Sc2TiN3 (Immm), on the lattice of Sc2ZrN3
functional: PBEsol+DMFT
Sommerfeld parameter γ: 4.224 mJ/(mol K²)

L1₁-ordered CuPt
functional: r2SCAN meta-GGA
EPC constant λ: 0.16
proportion of the total e-ph coupling strength λ carried by the three lowest-lying branches: 64 %
Tc: 0.00 K
anisotropic Tc: 0.00 K
phonon-enhanced Sommerfeld coefficient: 2.0 mJ/(K² mol of formula units)
sum of the spin-up and spin-down DOS at the Fermi energy: 0.37 per eV per atom
experiment: CuPt (Fm-3m): Sommerfeld coefficient 1.65 mJ/(mol K²) (disordered)

Ta5NbTe6 (P-62m)
functional: PBEsol+DMFT
Sommerfeld parameter γ: 22.73 mJ/(mol K²)

Ca2F2Na5S (P-3m1)
functional: r2SCAN, harmonic, at constant volume
molar heat capacity at constant volume at 298 K (harmonic, r²SCAN): 237 J/(mol K)

Fe3RhPt12 (P4/mmm)
functional: r2SCAN meta-GGA
distance to the convex hull: 12 meV per atom
energy of cohesion: 5.70 eV per atom
D(EF): 0.92 per eV per atom
unrenormalised electronic heat capacity coefficient: 34.6 mJ/(mol K²)
calculated density: 18.42 g/cm^3
formation energy with SOC: -0.212 eV per atom

SiZn2Zr (P4/mmm)
functional: r2SCAN meta-GGA
distance to the convex hull: 81 meV per atom
energy of cohesion: 3.74 eV per atom
D(EF): 0.24 per eV per atom
unrenormalised electronic heat capacity coefficient: 2.28 mJ/(mol K²)
calculated density: 6.59 g/cm^3

AlNTi (I-4m2)
functional: PBEsol+DMFT
Sommerfeld parameter γ: 6.651 mJ/(mol K²)

pyrite-type Se2Zn
functional: r2SCAN+rVV10, harmonic
upper-to-lower edge frequency ratio of the lowest phonon band gap (r2SCAN, 1 if no gap): 1.44
zero-point energy (ZPE) calculated with r2SCAN: 25.5 meV per atom
r2SCAN phonon entropy Sph(298 K): 115.2 J/(mol K)

B4Fe2MnW3 (Amm2)
functional: PBEsol+DMFT
Sommerfeld parameter γ: 94.28 mJ/(mol K²)

Ba12Pt2Au5 (C2/m)
functional: r2SCAN meta-GGA
distance to the convex hull: 45 meV per atom
energy of cohesion: 3.41 eV per atom
D(EF): 0.76 per eV per atom
unrenormalised electronic heat capacity coefficient: 34.2 mJ/(mol K²)
calculated density: 5.94 g/cm^3
formation energy with SOC: -0.602 eV per atom

CrIr2Ni (Pmmm)
functional: r2SCAN meta-GGA
distance to the convex hull: 83 meV per atom
energy of cohesion: 5.70 eV per atom
D(EF): 1.08 per eV per atom
unrenormalised electronic heat capacity coefficient: 10.20 mJ/(mol K²)
calculated density: 15.89 g/cm^3
formation energy with SOC: -0.111 eV per atom

Al2Ni8Sn (C2/m)
functional: r2SCAN meta-GGA
distance to the convex hull: 82 meV per atom
energy of cohesion: 4.61 eV per atom
D(EF): 0.76 per eV per atom
unrenormalised electronic heat capacity coefficient: 19.6 mJ/(mol K²)
calculated density: 8.30 g/cm^3
formation energy with SOC: -0.275 eV per atom